With GW (G0W0@r²SCAN), we obtain for Ga2 Ru1 (space group Fddd) (+0.5% biaxial strain in the (001) plane) a calculated energy gap of 0.99 eV. In experiments on unstrained Ga2 Ru1 (Fddd), the optical gap is 0.85 eV (300 K, direct).

Calculations on Co1 Mn4 Ti5(110) (space group P4/mmm) (6.2 Å film) with PBEsol (remark: doubtful) yield a calculated energy gap of 0.00 eV.